{"compound": "Fe1 Nb2 S5 Te1", "space_group": "#8", "method": "HSE06", "remark": "another spin order may be lower", "magnetic moment [μB per formula unit]": 2.28}